DFT results

Within r²SCAN, NiTa8C4S8 in R-3m is found to have a shear modulus of 67 GPa. Within r²SCAN+rVV10, BaSrTiS4 in P21/m, monoclinic is found to have a mean electron mass of 1.50 electron masses. Within r²SCAN+rVV10, PrAs in P4/mmm, tetragonal is found to have a mean Bader charge (Pr) of 1.41 e and a mean Bader charge (As) of -1.41 e. Within PBE0, Ca on Hf's site next to Zr on Hf's site in monoclinic HfO2 in P21/c (remark: the host may rearrange around Ca_Hf–Zr_Hf(0); the host may rearrange around Ca_Hf(0)) is found to have a binding energy (positive if they attract) (Ca_Hf(0) + Zr_Hf(0) → Ca_Hf–Zr_Hf(0)) of 0.03 eV. Within r²SCAN+rVV10, Ba3AuN in P21/m, monoclinic is found to have a mean interband ε2 from 800 to 2500 nm of 15. Within r²SCAN, Zr6CuSb2 in P-62m, hexagonal is found to have a states at the Fermi level of 0.77 per eV per atom. Y2Ni7 in R-3m, rhombohedral was studied in r²SCAN, quasi-harmonic to first order, where its mean linear thermal expansion at 300 K by r2SCAN equals 10.97 10⁻⁶/K, its mean linear thermal expansion from 300 to 1000 K by r2SCAN equals 11.7 10⁻⁶/K, its mean Grüneisen parameter at 300 K by r2SCAN equals 1.68 and its thermal pressure coefficient at 300 K by r2SCAN equals 4.82 MPa/K. The (100) surface of Zr3N in Pnma was studied in r²SCAN, where its work function equals 3.1 eV.